Task: estimate the MACE-MPA-0 (machine-learned potential) result for K3TaSeTe3 in R3m (+2.4% uniaxial strain along [1-100]).
Answer: lowest optical-branch frequency at the BZ center (negative for an imaginary mode) 42.82 cm-1

Task: estimate the a learned potential result for La2O3-SiO2-TiO2 glass (molar ratio 38.9:48.6:12.5).
Answer: density (d) 4.915 g/cm^3, number of atoms per unit volume 67.399 atoms/nm³ and mean cation co-ordination number 6.000

Task: estimate the r2SCAN+rVV10 result for Cs3PdAu2Br9 in P-3m1, no. 164.
Answer: L* 45, CIELAB red-green coordinate a* 25, b* 4 and CIELAB chroma C* 25

Q: What does PBE+D3 give for CdI2-type magnesium iodide?
A: The formation enthalpy is -1.1 eV per atom.
In experiments on MgI2 (P-3m1), the formation enthalpy is -86.8 kcal/mol (298 K).

Q: What does DFT-HSE06 give for substitutional Sn on the In site (Sn_In) in Ag2InGaO4 in P-3m1, no. 164?
A: The transition level ε(+/0) measured from the VBM is 1.70 eV and the transition level ε(+/0) measured down from the CBM is 0.05 eV.

Q: What does r2SCAN+rVV10 give for K3PmCl6 in P2_1/c, no. 14?
A: The effective mass mn* for electrons 16° away from the a axis is 20 mₑ, the effective mass of electrons along the crystallographic b axis is 22 mₑ and the effective electron mass at 16° to the ab-plane normal is 30 mₑ.

Task: estimate the DFT-r2SCAN result for ZnO-SnO2 glass (40 mol% SnO2, balance ZnO) (remark: a learned potential made the glass).
Answer: total dielectric constant (electronic + ionic) 14.950

Task: estimate the DFT-r2SCAN result for HfZr2Pd4As4 in Pm, no. 6.
Answer: plasma frequency ωp 0.99 eV, Fermi-surface rms average of vF 2.67 ×10⁵ m/s, ρ·λ 144 ×10⁻¹⁶ Ω m², min. plasma freq. 0.74 eV, maximum Drude plasma frequency 1.10 eV and resistivity–mean free path product along the best axis 106 ×10⁻¹⁶ Ω m²

Task: estimate the DFT-r2SCAN result for K2SbO2(PO4) in Pnma, no. 62.
Answer: shortest P–O distance 1.50 Å, shortest Sb–O distance 1.97 Å and shortest K–O distance 2.63 Å

Q: What does DFT-r2SCAN give for Nb3V3Sb2 in R32?
A: The L* is 81, the CIELAB red-green coordinate a* is 0.00, the b* is 2 and the CIELAB chroma C* is 2.

Task: estimate the r2SCAN+U result for NdNiB5O10 (10-2) in P2_1/c, no. 14 (O-terminated, with Nd beneath) (remark: 4f levels left out).
Answer: energy of occupied surface states above the valence band maximum 0.10 eV, E_CBM − ESS (lowest unoccupied surface state) 0.17 eV and half the trace of the surface stress tensor (tensile positive) 0.6 N/m

Task: estimate the DFT-r2SCAN result for LaMg5Ag2 in Immm.
Answer: ρ × λ (worst axis) 17.3 ×10⁻¹⁶ Ω m²

Q: What does DFT-r2SCAN give for Sc4FeIr3 in I4/mmm, no. 139?
A: The g(EF) is 0.24 per eV per atom.

Task: estimate the DFT-r2SCAN result for NbIr2Cu in I4/mmm, no. 139.
Answer: average interband ε₂ between 800 and 2500 nm 38

Q: What does DFT-r2SCAN give for Ti4GeC2Sb in P-6m2, no. 187?
A: The B0 is 155 GPa.

Q: What does DFT-r2SCAN give for PtCuAg2 in P4mm, no. 99?
A: The occupation n_5d per Pt atom is 9.2, the occupied Pt 5d band center relative to the Fermi level is -2.77 eV, the occupation n_3d per Cu atom is 9.8, the occupied Cu 3d band center relative to the Fermi level is -2.39 eV, the occupation n_4d per Ag atom is 9.9 and the occupied Ag 4d band center relative to the Fermi level is -4.69 eV.

Q: What does PBEsol with spin–orbit coupling give for SrAu2Si2 in I4/mmm, no. 139?
A: The phonon energy at which the cumulative resistivity at 77 K reaches 50% of its total is 7.2 meV.

Q: What does AMSET without the carriers' screening of phonons (r2SCAN's bands fitted to HSE06's, with spin-orbit coupling) give for ZnAl2GeSb4 in I-42m (temperature: 600, bands: hse06, carriers: electrons, doping: 19)?
A: The relative contribution of polar optical phonons to electron scattering in the pure crystal at 600 K is 82 %, the intrinsic electron–polar-phonon scattering rate at 600 K is 8.7 per ps and the n-type Seebeck coefficient S (10¹⁹ cm⁻³, 600 K, AMSET) is -263 μV/K.

Task: estimate the DFT-PBEsol result for Ga2B5As2Sb5 in R3m, no. 160.
Answer: average volume per atom 19 Å³/atom

Q: What does DFT-r2SCAN give for Ag3Al in Pmmn, no. 59?
A: The shear modulus μ is 24 GPa and the Young's modulus is 66 GPa.

Task: estimate the r2SCAN with spin–orbit coupling result for ordered Sb2Se1.5S1.5 in P2_1/m, no. 11 (remark: The undoped crystal's own electrons and holes change the coefficient by 10 μV/K or more up to 10¹⁸ per cm³ at 900 K, and the second set's often at heavier doping and lower temperature too. Those values hang on the gap, and on giving electrons and holes the same relaxation time. r2SCAN usually makes a gap too narrow. HSE06 gives these bands a gap of 1.47 eV).
Answer: relaxation-time-normalized electrical conductivity of the undoped crystal along its most conductive axis at 600 K 0.00031 ×10¹⁸ per Ω m s, relaxation-time-normalized electrical conductivity of the undoped crystal along its most conductive axis at 900 K 0.022 ×10¹⁸ per Ω m s, intrinsic conductivity per relaxation time σ/τ at 600 K along the second most conductive axis 8.2e-05 ×10¹⁸ per Ω m s, intrinsic conductivity per relaxation time σ/τ at 900 K along the second most conductive axis 0.0052 ×10¹⁸ per Ω m s, undoped conductivity-to-relaxation-time ratio in the third most conductive principal direction at 600 K 3.5e-05 ×10¹⁸ per Ω m s and undoped conductivity-to-relaxation-time ratio in the third most conductive principal direction at 900 K 0.0021 ×10¹⁸ per Ω m s

Q: What does r2SCAN+U give for Pu2Ti2O7 in C2/m, no. 12?
A: The max. atomic-sphere spin moment ms is 4.38 Bohr magnetons.

Q: What does HSE06 with spin–orbit coupling give for holes in orthorhombic-I ZrO2 in Pbca?
A: The thermoelectric power (TEP) at 900 K with doping of 1e+18 per cubic centimetre is 853 μV/K, the thermoelectric power (TEP) at 900 K with doping of 1e+19 per cubic centimetre is 654 μV/K, the thermoelectric power (TEP) at 900 K with doping of 1e+20 per cubic centimetre is 457 μV/K and the thermoelectric power (TEP) at 900 K with doping of 1e+21 per cubic centimetre is 263 μV/K.

Task: estimate the DFT-HSE06 result for CoGaCr2O6 in R3, no. 146.
Answer: largest sphere-integrated Cr moment magnitude 2.48 Bohr magnetons

Q: What does DFT-r2SCAN give for KZn2(BO3)Br2 in R32, no. 155?
A: The effective e33 along the optimum direction is 0.12 C m⁻², the longitudinal piezoelectric d constant maximised over direction is 2.5 pC/N, the maximum shear piezoelectric charge constant is 5.8 pC/N, the hydrostatic piezoelectric strain coefficient (magnitude) is 0.0 pC/N, the maximum longitudinal g coefficient is 62.7 mV m/N and the maximum piezoelectric coupling k² for the thickness mode is 0.4 %.

Task: estimate the r2SCAN with spin–orbit coupling result for holes in YAg3S3 in R-3, no. 148.
Answer: highest power factor normalised by the relaxation time at 300 K 23 ×10¹⁰ W/(m K² s), highest power factor normalised by the relaxation time at 600 K 35 ×10¹⁰ W/(m K² s) and highest power factor normalised by the relaxation time at 900 K 39 ×10¹⁰ W/(m K² s)

Q: What does SOGGA give for RbCsPtF6 in P312, no. 149?
A: The average volume per atom is 22 Å³/atom.

Q: What does DFT-r2SCAN give for Rh3Sn in P63/mmc?
A: The average Bader volume of Rh is 15.4 Å3 and the average Bader volume of Sn is 14.3 Å3.

Q: What does SevenNet-l3i5 (machine-learned potential) give for Mn8CN in Fm-3m, no. 225?
A: The lowest optical-branch frequency at the BZ center (negative for an imaginary mode) is 77.04 cm-1.

Task: estimate the DFT-r2SCAN result for Sr2Mg3H10 in C2/m, no. 12.
Answer: formation enthalpy -0.4 eV per atom

Task: estimate the DFT-r2SCAN result for Nb4Co5As5 in I-4.
Answer: energy above the convex hull 0.0 meV/atom, E_coh per atom 5.05 eV per atom and crystal density 7.79 g/cm^3

Task: estimate the r2SCAN+rVV10 result for Zr6CI12 in R-3.
Answer: formation enthalpy -1.1 eV per atom